DFT results

We ran PET-OMat-S (machine-learned potential) on Zr4Ti4Cu3Ag (I4mm) (remark: doubtful: the cell and its end members may not have kept one structure) and found that its energy of mixing from ZrTiAg and ZrTiCu in the P4/nmm structure is 8.778 meV/atom.